We ran PBEsol on GeSiO4 in P21 and found that its cell volume V is 177.2 Å³ and its number of formula units Z is 2.
When orthorhombic Hf₂NbN in Cmmm, No. 65 is calculated with r²SCAN+SOC, the unit-cell volume (8 atoms) is 131.1 Å³.
We ran r²SCAN+rVV10 on LaScTe6 in Pmmn and found that its volume of the conventional unit cell is 484.0 Å³, its number of formula units Z is 2 and its volume per atom is 30.25 Å³.
We ran r²SCAN+rVV10 on CuSiO2F2 in Cmcm and found that its cell volume (Z = 4) is 279.6 Å³.